First-principles data

## SiO2(amorphous)/HfO2(largely crystalline) with a layer of 75% Ga–25% C mixed oxide
r2SCAN with HSE06's opening results
remark: a learned potential made the glass
calculated slab Eg: 4.920 eV

## SiO2(amorphous)/HfO2(largely crystalline) with a layer of 75% Tl–25% Ti mixed oxide
r2SCAN with HSE06's opening results
remark: a learned potential made the glass
calculated slab Eg: 3.764 eV